First-principles data

| Compound | Space group | Theory | Result |
|---|---|---|---|
| Ba2RhO4 | I4/mmm | r²SCAN | first-neighbor distance r(Rh–O) 2.00 Å; first-neighbor distance r(Ba–O) 2.69 Å |
| GaAuCuMg3Y3 | P-6, #174 | r²SCAN | first-neighbor distance r(Mg–Cu) 2.71 Å; first-neighbor distance r(Mg–Ga) 2.94 Å; first-neighbor distance r(Mg–Au) 2.96 Å; first-neighbor distance r(Y–Au) 3.01 Å |
| LaCsPo2 | R-3m, #166 | r2SCAN+rVV10 | first-neighbor distance r(La–Po) 3.32 Å; first-neighbor distance r(Cs–Po) 3.87 Å |
| intermetallic Ti8MnAl2 | Immm, #71 | r²SCAN | first-neighbor distance r(Ti–Mn) 2.33 Å; first-neighbor distance r(Ti–Al) 2.80 Å; smallest titanium–titanium separation d_min 2.80 Å |
| Tb6FeSb2 (terbium iron antimonide) | P-62m, #189 | r2SCAN+rVV10 | first-neighbor distance r(Tb–Fe) 2.85 Å; first-neighbor distance r(Tb–Sb) 3.21 Å |
| TaNi2Cu | I4/mmm | r²SCAN | first-neighbor distance r(Ni–Cu) 2.58 Å; first-neighbor distance r(Ta–Ni) 2.58 Å |
| Ti3NbGa2N2 (titanium niobium gallium nitride) | P3m1, #156 | r²SCAN | first-neighbor distance r(Ti–N) 2.05 Å; first-neighbor distance r(Nb–N) 2.19 Å; first-neighbor distance r(Ti–Ga) 2.77 Å |
| Cu2InAlTe4 (copper indium aluminum telluride) | I-4, #82 | r2SCAN+rVV10 | first-neighbor distance r(Cu–Te) 2.56 Å; first-neighbor distance r(Al–Te) 2.64 Å; first-neighbor distance r(In–Te) 2.80 Å |
| Hf4GaAlN2 (hafnium gallium aluminum nitride) | P-6m2, #187 | r²SCAN | first-neighbor distance r(Hf–N) 2.23 Å; first-neighbor distance r(Hf–Ga) 2.87 Å; first-neighbor distance r(Hf–Al) 2.93 Å |
| CrMn3Pt12 | P4/mmm | r²SCAN | first-neighbor distance r(Cr–Pt) 2.74 Å; smallest platinum–platinum separation d_min 2.74 Å; first-neighbor distance r(Mn–Pt) 2.76 Å |
| intermetallic La2Co | C2/m, #12 | r2SCAN+rVV10 | smallest cobalt–cobalt separation d_min 2.54 Å; first-neighbor distance r(La–Co) 2.59 Å |
| Zn6VO16P3 | P1, #1 | r²SCAN | first-neighbor distance r(P–O) 1.51 Å; first-neighbor distance r(V–O) 1.66 Å; first-neighbor distance r(Zn–O) 1.90 Å |
| CsAg2MoBr8 | P-1 | r2SCAN+U+rVV10 | first-neighbor distance r(Ag–Br) 2.59 Å; first-neighbor distance r(Mo–Br) 2.61 Å; first-neighbor distance r(Cs–Br) 3.69 Å |
| SnPb4PoS4 | R3m, #160 | r2SCAN+rVV10 | first-neighbor distance r(Sn–S) 2.92 Å; first-neighbor distance r(Pb–S) 2.96 Å; first-neighbor distance r(Sn–Po) 3.18 Å |
| Al2MnI2Br6 | C2/m, #12 | r2SCAN+U+rVV10 | first-neighbor distance r(Al–Br) 2.33 Å; first-neighbor distance r(Al–I) 2.48 Å; first-neighbor distance r(Mn–Br) 2.69 Å |
| W2RhPt | Pmm2 | r²SCAN | first-neighbor distance r(W–Rh) 2.73 Å; first-neighbor distance r(W–Pt) 2.74 Å |
| Cs2GeI2Br4 | I4/mmm, #139 | r2SCAN+rVV10 | first-neighbor distance r(Ge–Br) 2.52 Å; first-neighbor distance r(Ge–I) 2.72 Å; first-neighbor distance r(Cs–Br) 3.83 Å |
| intermetallic FeNiZn2 | P4/mmm, #123 | r²SCAN | first-neighbor distance r(Ni–Zn) 2.49 Å; smallest iron–iron separation d_min 2.61 Å |
| intermetallic LaCu10Ag | Pmmm, #47 | r²SCAN | smallest copper–copper separation d_min 2.42 Å; first-neighbor distance r(Cu–Ag) 2.65 Å; first-neighbor distance r(La–Cu) 2.97 Å |
| Yb4Ge3O9F6 | Cmcm, #63 | r²SCAN | first-neighbor distance r(Ge–O) 1.73 Å; first-neighbor distance r(Yb–F) 2.16 Å; first-neighbor distance r(Yb–O) 2.16 Å |
| Li3TbDy2S6 (lithium terbium dysprosium sulfide) | C2/m, #12 | r²SCAN | first-neighbor distance r(Li–S) 2.72 Å; first-neighbor distance r(Dy–S) 2.73 Å; first-neighbor distance r(Tb–S) 2.74 Å |
| Ga2Ir2CoMn2V | P-4m2, #115 | r²SCAN | first-neighbor distance r(Co–Ga) 2.54 Å; first-neighbor distance r(Ir–Ga) 2.54 Å; first-neighbor distance r(Mn–Co) 2.58 Å; first-neighbor distance r(Mn–Ir) 2.58 Å; first-neighbor distance r(V–Mn) 2.60 Å |
| CrNb2Te6 (chromium niobium telluride) | C2/m, #12 | r2SCAN+rVV10 | first-neighbor distance r(Cr–Te) 2.71 Å; first-neighbor distance r(Nb–Te) 2.78 Å |
| Sc8GaS4 (scandium gallium sulfide) | I4/m, #87 | r²SCAN | first-neighbor distance r(Sc–S) 2.50 Å; first-neighbor distance r(Sc–Ga) 3.02 Å |